Simulation summary

With r²SCAN, we obtain for Co₄IrTi (F-43m, no. 216) a nearest-neighbour spacing d(Co–Co) of 2.34 Å, a shortest Co–Ir distance of 2.75 Å and a shortest Ti–Co distance of 2.75 Å.